Calculated properties

Na2RbKS2 in P4mm, #99
functional: DFT-LDA
unit cell volume: 148.9 Å³
number of atoms in the cell: 6